DFT results

GFN1-xTB (tight binding) predicts that Ga2Al2P3Sb (Amm2) (remark: without LO-TO splitting) has a highest Γ-point phonon frequency of 377 cm⁻¹.
In the lab, Fe5Ge3 (B8_2, P63/mmc) shows an ordered moment of 2.4 μB (for Fe, 0 K, 2c site). GGA-PBEsol predicts that Fe5Ge3 (P63/mcm) has a density of states within about 0.4 eV of the Fermi energy of 0.946 states/eV per atom, a spin polarization near EF of -56.63 % and a largest local spin magnetic moment μ_spin of 2.028 Bohr magnetons.
r2SCAN meta-GGA gives Lu2CoAl3 (P63/mmc) an E_form of -0.51 eV/atom.
r2SCAN meta-GGA predicts that Sc2PdPt3Si4 (scandium palladium platinum silicide) (P-4m2, #115) has a bulk modulus B of 165 GPa.
RPA@r²SCAN gives MnTaNb intermetallic (P3m1, #156) (remark: doubtful: it includes the strain energy of another functional's geometry) an E_form of 0.02 eV/atom.
r²SCAN+rVV10 predicts that C12H8CdI2N4O (P2_1, #4) has a Vzz at the Cd nucleus of 4.96 ×10²¹ V/m², a Cd quadrupolar asymmetry parameter ηQ of 0.26, a Vzz at the O nucleus of 13.3 ×10²¹ V/m², an O quadrupolar asymmetry parameter ηQ of 0.08, a magnitude of e²qQ/h at the O site of 8.21 MHz and a highest zero-field quadrupole resonance frequency of the O nuclei of 2.46 MHz.
r²SCAN with spin–orbit coupling predicts that holes in Ba2Ag2ZnO2Se2 (Cmce) has a Seebeck coefficient S at T = 600 K and doping concentration 1e+18 cm⁻³ of 615 uV/K, a Seebeck coefficient S at T = 600 K and doping concentration 1e+19 cm⁻³ of 418 uV/K, a Seebeck coefficient S at T = 600 K and doping concentration 1e+20 cm⁻³ of 232 uV/K and a Seebeck coefficient S at T = 600 K and doping concentration 1e+21 cm⁻³ of 95 uV/K.
PET-MAD-S 1.6 (machine-learned potential) gives Ru2ZnAl3 intermetallic (P4/mmm, #123) (remark: without LO-TO splitting) a highest Γ-point phonon frequency of 419 cm⁻¹.
r2SCAN meta-GGA predicts that cristobalite-like GeSe2 (I-42d, #122) has an average electronic contribution to the dielectric constant of 6.90, a mean static relative permittivity εs of 9.8, a mean polar phonon frequency of 22 meV and a ⟨ħω_ph⟩ of 20 meV.
GGA-PBEsol predicts that Sn5SSe3Te (R3m, #160) (under uniaxial strain of +0.75% in the [0001] direction) has a lowest zone-center optical phonon frequency (negative if imaginary) of 24.17 cm⁻¹.
r²SCAN+rVV10 predicts that the (0 0 1) surface of La2YO3 (lanthanum yttrium oxide) (C2/m, #12) has a surface energy σ of 1.31 J/m2.
HSE06 with spin–orbit coupling gives hole-type charge carriers in Ba2TaO3N (Cmcm, #63) a highest power factor normalised by the relaxation time at 300 K of 9.2 ×10¹⁰ W/(m K² s), a highest power factor normalised by the relaxation time at 600 K of 17 ×10¹⁰ W/(m K² s) and a highest power factor normalised by the relaxation time at 900 K of 24 ×10¹⁰ W/(m K² s).
r²SCAN+rVV10 gives a Ba3As14(010) [P2_1/c]/AgAlSe2(110) [I-42d] junction a work of separation of 0.51 J/m2, a shortest nearest-neighbor distance across the interface of 2.52 Å and an interface dipole of -0.58 eV.
r2SCAN meta-GGA gives Sc2CuSi (P21/m) an elastic stiffness C11 of 182 GPa, an elastic stiffness C12 of 56.9 GPa, an elastic stiffness C13 of 61.2 GPa, an elastic stiffness C22 of 187 GPa, an elastic stiffness C23 of 74.1 GPa and an elastic stiffness C33 of 129 GPa.
GGA-PBEsol predicts that PtAu intermetallic (P4/nmm, #129) (2/2 SL) has an average volume per atom of 16.0 A^3/atom.
r2SCAN meta-GGA gives Sc2Ni3Zn2 (R-3m) a real dielectric function ε1(633 nm) of 2.9 and an imaginary dielectric function ε2(633 nm) of 20.
r²SCAN+rVV10 gives a Ta4AlC3(0001) [P6_3/mmc]/Al2O3(0001) [R-3c] junction a shortest nearest-neighbor distance across the interface of 2.63 Å and an interface dipole of 1.34 eV.
HISS predicts that SrIn6Zn4 (P-6m2) has a calculated bandgap energy of 0.00 eV.
r2SCAN meta-GGA gives SrPd5Si2 (strontium palladium silicide) (Immm, #71) an E_form of -0.74 eV/atom.
r2SCAN meta-GGA gives NaHgF3 (sodium mercury fluoride) (P2_13, #198) a F_vib(50 K) of 36 meV per atom, a F_vib(100 K) of 32 meV per atom, a F_vib(200 K) of 13 meV per atom, a F_vib(298 K) of -15 meV per atom, a F_vib(600 K) of -144 meV per atom and a F_vib(1000 K) of -374 meV per atom.
r2SCAN meta-GGA gives Sc3CuZn (Cmcm) a distance between the nearest scandium and zinc atoms of 2.82 Å and a distance between the nearest scandium and copper atoms of 2.83 Å.
r2SCAN meta-GGA gives HfNb2Mo8 (C2/m) an E_form of -0.07 eV/atom.
r²SCAN+rVV10 gives Fm-3m ThP(100) on I-42d ZnSnP2(100) a shortest nearest-neighbor distance across the interface of 2.93 Å and an interface dipole of -1.53 eV.
HSE06 hybrid DFT predicts that BiFeO(AsO4) (P-1, #2) has a maximum absolute local magnetic moment on Fe (atomic-sphere integration) of 3.44 Bohr magnetons.
HSE06 hybrid DFT gives Zr2Sn intermetallic (P6_3/mmc, #194) a lowest zone-center optical phonon frequency (negative if imaginary) of 86.50 cm⁻¹.
r2SCAN meta-GGA predicts that Ti2VAlC (titanium vanadium aluminum carbide) (P4/mmm, #123) has a Vzz at the C nucleus of -0.79 ×10²¹ V/m² and a C quadrupolar asymmetry parameter ηQ of 0.00.
r²SCAN with spin–orbit coupling gives free carriers (electrons) in BeO (beryllium oxide) (F-43m, #216) a Seebeck coefficient S at T = 600 K and doping concentration 1e+18 cm⁻³ of -586 uV/K, a Seebeck coefficient S at T = 600 K and doping concentration 1e+19 cm⁻³ of -388 uV/K, a Seebeck coefficient S at T = 600 K and doping concentration 1e+20 cm⁻³ of -199 uV/K and a Seebeck coefficient S at T = 600 K and doping concentration 1e+21 cm⁻³ of -61 uV/K.
r²SCAN with spin–orbit coupling gives LuGaTeO6 (P312, #149) an energy separation of the spin-split valence bands of 17 meV and a spin splitting of the conduction band of 0.00 meV.
r²SCAN with HSE06 band edges predicts that N_O in Bi7Nb3O18 (bismuth niobium oxide) (P1, #1) (Wyckoff position 1a at (0.24, 0.07, 0.16), chemical potentials most favourable to the defect) has a charge-state -1 formation energy (EF at the VB maximum) of 4.57 eV.
r2SCAN meta-GGA gives Ba2Au4In3Bi intermetallic (P-4m2, #115) a per-atom electron population of the occupied Ba(5p) states of 6.0, a centroid of the occupied Ba 5p PDOS (EF = 0) of -14.03 eV, a per-atom electron population of the occupied Au(5d) states of 9.7, a centroid of the occupied Au 5d PDOS (EF = 0) of -4.70 eV, a per-atom electron population of the occupied In(5s) states of 1.5 and a centroid of the occupied In 5s PDOS (EF = 0) of -5.41 eV.
r2SCAN meta-GGA predicts that Ba2AuZn4Al3 intermetallic (P-4m2, #115) has a Vzz at the Ba nucleus of -3.08 ×10²¹ V/m², a Ba quadrupolar asymmetry parameter ηQ of 0.69, a magnitude of e²qQ/h at the Ba site of 17.6 MHz and a highest zero-field quadrupole resonance frequency of the Ba nuclei of 9.44 MHz.
r2SCAN meta-GGA gives In3TaO7 (P-1) a calculated min. direct gap (incl. SOC) of 2.15 eV.